First-principles data

r2SCAN with spin–orbit coupling run on IrCo5Cr2 [Amm2] finished: magnetocrystalline anisotropy energy per unit volume = 1.84 MJ/m³, anisotropy energy E_ani = 0.15 meV per magnetic atom, anisotropy field = 16 T, magnetic hardness parameter κ = 5.25, theoretical (BH)_max = 17 kJ/m³, spin-only saturation magnetization μ₀M_s = 0.29 T
HSE06 run on RhInSr3O6 [R-3c], substitutional Li on the Sr site (remark: further charges may be stable) finished: E(0/1-) - E_VBM = 0.69 eV, E_CBM - E(0/1-) = 2.63 eV
r2SCAN+rVV10 run on Ag(111) on HfO2(001) (baddeleyite structure) (remark: this method failed a lab check: a work of adhesion's change between two substrates) finished: work of interfacial separation per unit area = 0.800 J m-2, work of adhesion (capped at twice the metal surface energy) = 0.805 J m-2, wetting angle θ = 111 °
PBEsol, with HSE06's band energies run on stannite-type InZn2CuSe4 finished: μ(m*_DOS/m0)^(3/2) for electrons = 75 cm2/V·s, mobility of electrons along the unique axis c of a uniaxial crystal = 1500 cm2/V·s
r2SCAN+U and HSE06 run on MoTaFeO6 [P4_2nm] finished: maximum thickness-shear electromechanical coupling coefficient k² = 1.8 %, largest thin-film piezoelectric coefficient e31,f = 0.98 C m⁻², largest energy harvesting figure of merit e31,f²/ε = 2.4 GPa
PBEsol run on MnBaCO3F2 [P6_3/m], substitutional H on the O site, 1 in every 18 substituted finished: substitution energy = 4.97 eV
r2SCAN run on Ca3Ge2P4 [P21/c], (100) surface, ending in Ca (out of CaGe) over half a plane of P, Ge, 2 Ca, Ge (out of CaGe) and P, from the bulk band edges finished: surface electron affinity (EA) = 1.01 eV
HSE06 run on NbAg3Br2Cl6 [C2/m] finished: theoretical smallest direct band-gap energy Eg,dir = 1.57 eV, theoretical electronic band gap Eg with SOC included = 1.54 eV
r2SCAN shifted to the HSE06 gap with spin–orbit coupling run on BiSe2 [C2/m] finished: RI at 589 nm (along b) = 3.69, RI at 589 nm (close to the ab-plane normal) = 4.45, real part of the refractive index at 589 nm with the electric field 5° off the a axis = 5.62
r2SCAN+rVV10 with HSE06 band edges run on I4_1/amd Mg2NF (001) on a Pbam PbZrO3 (001) substrate finished: valence band offset ΔEv (positive if lower in PbZrO3) = 0.23 eV, conduction band offset ΔEc (positive if lower in PbZrO3) = 0.37 eV
r2SCAN run on CrGeO4 [I4_1md] finished: orientationally averaged coefficient of linear thermal expansion αL at 300 K from fully quasiharmonic r²SCAN calculations = 5.8 ×10⁻⁶ K⁻¹, r²SCAN fraction of the positive part of CTE(300 K) compensated by modes with γi < 0 = 0.00 %
r2SCAN run on GaMn4MgC2 [P-6m2] finished: cell volume per atom = 12.1 A^3/atom
HSE06 run on Er2PbS4 [Pnma] finished: optical dielectric constant = 6.76, refractive index n = 2.60, birefringence δ = 0.030, reflectivity below the band gap = 0.198, electronic polarizability αe = 26.5 Å³ per formula unit
HSE06 run on monoclinic HfO2 [P21/c], Al on Hf's site next to Mg on Hf's site (remark: the host may rearrange around Al_Hf–Mg_Hf(0)) finished: complex binding energy (positive = bound) for neutral defects = 1.11 eV
r2SCAN with HSE06 band edges run on zinc-blende AlP [F-43m], Al vacancy (remark: further charges may be stable) finished: E(3+/1+) - E_VBM = 0.75 eV, E_CBM - E(3+/1+) = 1.54 eV, E(1+/1-) - E_VBM = 1.17 eV, E_CBM - E(1+/1-) = 1.12 eV, E(2-/3-) - E_VBM = 2.08 eV, E_CBM - E(2-/3-) = 0.21 eV
r2SCAN run on TiMnLa2S6 [P2_1/c], temp. 300 K finished: median heat-carrier MFP = 15 nm, median phonon group velocity (heat-carrying modes) = 2.4 km s⁻¹, median relaxation time of heat-carrying phonons = 5.5 ps
r2SCAN+rVV10 run on CsNaP3 [Fmmm] finished: distance to the convex hull = 61 meV atom⁻¹, cohesive energy Ec = 3.00 eV/atom, ρ_calc = 2.92 g/cm^3
r2SCAN+rVV10 run on SnAs [Pnnm] finished: compression modulus = 35 GPa
r2SCAN+rVV10 run on Al2Te2Se [Imm2], (130) surface, ending in Al over Te finished: surface formation energy = 0.43 J m-2
r2SCAN+rVV10 run on AlGa3P4 [I-42m] finished: ρ_calc = 3.70 g/cm^3, energy above the lowest-energy combination of other phases = 3 meV atom⁻¹, cohesive energy Ec = 3.94 eV/atom
r2SCAN+rVV10 run on PbSrTe2 [P4/mmm] finished: shear modulus μ = 22.8 GPa, modulus of elasticity in tension = 57.5 GPa, Poisson's ratio = 0.26, ρ_calc = 6.40 g/cm^3, modulus of hydrostatic compression = 40.6 GPa, universal elastic anisotropy index = 2.2
r2SCAN with spin–orbit coupling run on AgHoTe2 [P-42_1m], mobile holes (h⁺) (remark: The undoped crystal's own electrons and holes change the coefficient by 10 μV/K or more up to 10¹⁸ per cm³ at 900 K, and the second set's often at heavier doping and lower temperature too. Those values hang on the gap, and on giving electrons and holes the same relaxation time. r2SCAN usually makes a gap too narrow. In the DFT code and without spin-orbit coupling, HSE06 gives these bands a gap of 1.42 eV) finished: maximum PF/τ at 300 K = 5.9 ×10¹⁰ W/(m K² s), maximum PF/τ at 600 K = 23 ×10¹⁰ W/(m K² s), maximum PF/τ at 900 K = 47 ×10¹⁰ W/(m K² s)
r2SCAN run on CsFr2H3 [P-3m1] finished: ΔEf = -0.21 eV/atom
r2SCAN+rVV10 run on Rb3Na2I3Cl2 [I4/mmm] finished: ΔEf = -1.82 eV/atom